First-principles data

formula  symmetry  functional  share of the equilibrium shape on {001} [%]
tetragonal SmNiSb2  P4/nmm  r2SCAN+rVV10  4.6